DFT results

## Rb2CuCl3 [Pnma, orthorhombic]
r2SCAN+rVV10 results
zz component of the Cu electric-field-gradient tensor in its principal axis system: 2.04 ×10²¹ V/m²
asymmetry parameter η of the Cu EFG tensor: 0.94
unsigned quadrupole coupling constant (QCC) of Cu: 10.9 MHz
maximum copper nuclear quadrupole resonance (NQR) frequency: 6.18 MHz

## Sc5Ta [Amm2]
DFT (r2SCAN) results
ωp: 2.47 eV
rms band velocity at the Fermi level: 2.37 ×10⁵ m/s
interconnect figure of merit ρλ: 19.9 ×10⁻¹⁶ Ω m²
min. plasma freq.: 1.86 eV
Drude plasma energy (maximum over directions): 2.85 eV
product of resistivity and electron mean free path along the most favourable axis: 15.2 ×10⁻¹⁶ Ω m²

## a-S-Te-Ge (34 at.% Te and 16 at.% Ge, balance S)
r2SCAN+rVV10 results
remark: a learned potential made the glass; this method failed its lab check; its conductivities tend to be low
AF thermal conductivity at 300 K: 0.152 W/mK
thermal diffusivity coefficient at 300 K: 0.121 mm²/s

## tetragonal HgCdTe2(100) [zincblende (110)] on tetragonal HfSiO4(101)
r2SCAN+rVV10 results
interfacial work of separation: 0.464 J/m^2
shortest film–substrate distance: 2.35 Å
interfacial dipole energy: 0.343 eV

## Cmc21 Ge2ON2(110) on Ibam SiSe2(100)
r2SCAN+rVV10 with HSE06 band edges results
barrier height for holes going from Ge2ON2 to SiSe2: -0.72 eV
barrier height for electrons going from SiSe2 to Ge2ON2: 1.08 eV

## MgZrPtAg [F-43m, cubic]
DFT (r2SCAN) results
wavelength of the reflectance dip: 430 nm
reflectance R(λ_dip): 39 %

## Sc8GeSe4S3 [R-3m, rhombohedral]
DFT (r2SCAN) results
CIELAB lightness L*: 62
a*: -3
color parameter b*: 5
C*: 6

## SrZrSi2O7 [C2, monoclinic], evaluated at temperature T = 300 K
DFT (r2SCAN) results
phonon frequency at 50% of cumulative κ_lat (grain size 100 nm): 106 cm-1
phonon frequency at 90% of cumulative κ_lat (grain size 100 nm): 370 cm-1

## Sc2CoGa [Fm-3m, cubic], neutral Co vacancy (V_Co), Co-rich
DFT (r2SCAN) results
E_form: 0.98 eV

## Pd2RhSe2 [Ibam, orthorhombic]
DFT (r2SCAN) results
unscreened Drude plasma frequency ħω_p: 3.34 eV
lowest principal unscreened plasma frequency: 3.24 eV
energy of the lowest plasmon mode: 19.10 eV
αs (opaque sample): 42 %
visible light transmittance of a 10 nm film: 21 %
hyperbolic spectral bandwidth Δ(ħω): 0.00 eV

## SrAg4Al9 [I4/mcm, tetragonal]
DFT (r2SCAN) results
shortest Ag–Al distance: 2.65 Å
closest Al–Al contact distance: 2.69 Å
shortest Sr–Al distance: 3.66 Å

## Zn3MnS4 [P3m1, trigonal]
DFT (r2SCAN) results
average QTAIM atomic volume of Zn: 13.2 Å3
average QTAIM atomic volume of Mn: 13.7 Å3
average QTAIM atomic volume of S: 26.8 Å3

## SrPb4Se5 [R-3m, rhombohedral]
r2SCAN+rVV10 results
volumetric mass density: 7.42 g cm⁻³
energy relative to competing phases: 12 meV per atom
cohesive energy of the solid: 3.79 eV atom⁻¹

## Y4B3 [I4/mmm]
DFT (r2SCAN) results
atomic volume: 21.4 Å³/atom

## Ba2PtAg3In4 [P-4m2]
DFT (r2SCAN) results
imaginary dielectric function ε2 (interband only) at 3 eV: 4.4
imaginary dielectric function ε2 (interband only) at 5 eV: 4.5

## Sr6Zn2Sn [Immm]
DFT (r2SCAN) results
closest Zn–Zn contact distance: 2.50 Å
shortest Sr–Zn distance: 3.27 Å
shortest Sr–Sn distance: 3.52 Å

## LaY3Ag2 [P4/mmm, tetragonal], +3.6% [110] uniaxial strain, lateral dimensions fixed
DFT-PBEsol results
D(E) averaged from about 0.2 eV below to about 0.2 eV above EF: 1.154 states/eV per atom
strain energy: 8.601 meV per atom
uniaxial stress σ (positive in tension): 2.880 GPa

## Be2Si2AsP3 [C2, monoclinic]
DFT (r2SCAN) results
Be phonon band center: 505 cm-1
Si phonon band center: 365 cm-1
As phonon band center: 192 cm-1
P phonon band center: 320 cm-1

## NiMnIO6 [C2/c]
r2SCAN+U results
site-resolved magnetic moment (Ni): 1.62 Bohr magnetons
site-resolved magnetic moment (Mn): 3.65 Bohr magnetons

## ZrNb3C4 [R-3m, rhombohedral]
DFT (r2SCAN) results
superconducting Tc (mu* = 0.10): 17 K
superconducting Tc (mu* = 0.16): 11 K

## VIr4Be3 [Pmmn], (010) surface
DFT (r2SCAN) results
electron work function: 5.15 eV

## NdNiGa [Pnma]
DFT (r2SCAN) results
average QTAIM atomic volume of Nd: 20.1 Å3
average QTAIM atomic volume of Ni: 17.4 Å3
average QTAIM atomic volume of Ga: 19.2 Å3

## YZnPO [R-3m]
the Bethe-Salpeter equation for an X-ray absorption spectrum (on r2SCAN's bands) results
X-ray absorption cross section at the first maximum of the oxygen K edge from the Bethe–Salpeter equation: 1.61 Mb

## LaY2RhAl3Si2 [Amm2, orthorhombic]
DFT (r2SCAN) results
unscreened Drude plasma frequency ħω_p: 2.65 eV
lowest principal unscreened plasma frequency: 2.45 eV
energy of the lowest plasmon mode: 14.72 eV
αs (opaque sample): 50 %
visible light transmittance of a 10 nm film: 19 %
hyperbolic spectral bandwidth Δ(ħω): 0.00 eV

## CaGeSiO5 [C2/c, monoclinic], Si vacancy (V_Si)
hybrid DFT (HSE06) results
remark: further charges may be stable
(3+/2+) charge transition level above the VBM: 0.11 eV
(3+/2+) charge transition level below the CBM: 5.61 eV
(2+/+) charge transition level above the VBM: 1.93 eV
(2+/+) charge transition level below the CBM: 3.79 eV
(+/2−) charge transition level above the VBM: 2.41 eV
(+/2−) charge transition level below the CBM: 3.32 eV

## ZrMoP [Pnma, orthorhombic]
DFT (r2SCAN) results
σ_abs/V for a small spherical nanoparticle in water at λ = 400–700 nm: 12 μm²/μm³
σ_abs/V for a small spherical nanoparticle in water at λ = 700–1350 nm: 5.8 μm²/μm³

## WV4 [I4/m, tetragonal], +2% biaxial strain parallel to (001)
DFT-PBEsol results
calculated energy band gap: 0.00 eV

## Pd2MnSn [P4/mmm]
DFT (r2SCAN) results
net magnetization: 0.00 μB/atom
experimental value: Pd2MnSn (L2_1, Fm-3m): saturation moment per atom 1.06 μB

## Zr3PtGa5 [P-62m, hexagonal]
DFT-PBEsol results
bulk modulus B0: 139 GPa

## NbCu [Pmmn, orthorhombic]
DFT (r2SCAN) results
volumetric mass density: 8.592 g cm⁻³
mean nearest-neighbour distance: 2.648 Å
cell parameter a: 2.951 Å
b-axis length: 3.554 Å
unit cell dimension c: 5.767 Å
mean Nb-site bond distance (CN = 12): 2.826 Å

## MgCd2ZnTe4 [I-4, tetragonal]
hybrid DFT (HSE06) results
atomic volume: 33.4 Å³/atom

## Ba3P3N7 [P2/c, monoclinic], hole-type charge carriers
r2SCAN with spin–orbit coupling results
highest power factor normalised by the relaxation time at 300 K: 14 ×10¹⁰ W/(m K² s)
highest power factor normalised by the relaxation time at 600 K: 24 ×10¹⁰ W/(m K² s)
highest power factor normalised by the relaxation time at 900 K: 27 ×10¹⁰ W/(m K² s)